Computed values

Calculations on the (C_Si + V_Si) complex in alpha-quartz silica with HSE (remark: C_Si–v_Si(0) may not be converged; C_Si–v_Si can rearrange into a lower defect; shallow levels aren't counted) yield a highest stable charge of 0 e.

With HSE, we obtain for the (Li_Zn + H_i) complex in zinc selenide (remark: shallow levels aren't counted) a highest stable charge of 0 e and a lowest stable charge of -2 e.

With HSE, we obtain for the (C_P + Cd_In) complex in indium phosphide (remark: C_P–Cd_In(+2) can rearrange into a lower defect; the host may rearrange around C_P–Cd_In(+2); C_P–Cd_In can rearrange into a lower defect; shallow levels aren't counted) a highest stable charge of 2 e.

With HSE, we obtain for the (V_Ge + H_i) complex in zincblende Si0.5Ge0.5 (an ordered alloy) (remark: v_Ge–H_i(0) can rearrange into a lower defect; shallow levels aren't counted) a highest stable charge of 0 e.

Calculations on the point defect V_As in aluminum arsenide with HSE (remark: shallow levels aren't counted) yield a highest stable charge of 3 e and a lowest stable charge of -1 e.

Calculations on the (W_In + H_i) complex in bixbyite indium(III) oxide (space group Ia-3, No. 206) with HSE (remark: shallow levels aren't counted) yield a highest stable charge of 4 e and a lowest stable charge of 3 e.

Calculations on the point defect Ga_Mg in magnesium oxide with HSE (remark: shallow levels aren't counted) yield a highest stable charge of 1 e and a lowest stable charge of -1 e.

Calculations on the (La_Zr + V_O) complex in ordered Hf0.5Zr0.5O2 (space group Pc, No. 7) (an ordered alloy) with HSE (remark: shallow levels aren't counted) yield a highest stable charge of 2 e and a lowest stable charge of -3 e.

Calculations on the (Sb_Si + Sb_Si) complex in silicon with HSE (remark: shallow levels aren't counted) yield a highest stable charge of 2 e and a lowest stable charge of 0 e.

With HSE, we obtain for the (Ga_Sb + V_Sb) complex in gallium antimonide (remark: Ga_Sb–v_Sb(0) may not be converged; Ga_Sb–v_Sb can rearrange into a lower defect; shallow levels aren't counted) a highest stable charge of 0 e.

With HSE, we obtain for the (V_N + H_i) complex in aluminum nitride (remark: the atom fills the vacancy; shallow levels aren't counted) a highest stable charge of 2 e.